## HfZr₂S₆ in C2/m
r2SCAN+rVV10 results
1D u_rms(Hf) at 298 K: 0.092 Å
1D u_rms(Zr) at 298 K: 0.097 Å
1D u_rms(S) at 298 K: 0.089 Å

## apatite-type Sr₅V₃O₁₂Br
DFT (r2SCAN) results
1D u_rms(Sr) at 298 K: 0.101 Å
1D u_rms(V) at 298 K: 0.085 Å
1D u_rms(O) at 298 K: 0.123 Å
1D u_rms(Br) at 298 K: 0.114 Å

## CaRu2P2 in I4/mmm
DFT (r2SCAN) results
1D u_rms(Ca) at 298 K: 0.089 Å
1D u_rms(Ru) at 298 K: 0.064 Å
1D u_rms(P) at 298 K: 0.072 Å

## Ba₃Ho₂Cu₂PtO₁₀ in C2/m
DFT (r2SCAN) results
1D u_rms(Ba) at 298 K: 0.086 Å
1D u_rms(Ho) at 298 K: 0.065 Å
1D u_rms(Cu) at 298 K: 0.072 Å
1D u_rms(Pt) at 298 K: 0.056 Å
1D u_rms(O) at 298 K: 0.086 Å

## LaTiAsO2 in Cmcm
DFT (r2SCAN) results
1D u_rms(La) at 298 K: 0.066 Å
1D u_rms(Ti) at 298 K: 0.080 Å
1D u_rms(As) at 298 K: 0.069 Å
1D u_rms(O) at 298 K: 0.077 Å

## SrCaGe in Pnma
DFT (r2SCAN) results
1D u_rms(Sr) at 298 K: 0.120 Å
1D u_rms(Ca) at 298 K: 0.109 Å
1D u_rms(Ge) at 298 K: 0.105 Å

## KCr₃Se₃ in P6₃/m
DFT (r2SCAN) results
1D u_rms(K) at 298 K: 0.162 Å
1D u_rms(Cr) at 298 K: 0.105 Å
1D u_rms(Se) at 298 K: 0.109 Å

## CaBi(BO₃)₂ in R3̄
DFT (r2SCAN) results
1D u_rms(Ca) at 298 K: 0.083 Å
1D u_rms(Bi) at 298 K: 0.071 Å
1D u_rms(B) at 298 K: 0.081 Å
1D u_rms(O) at 298 K: 0.100 Å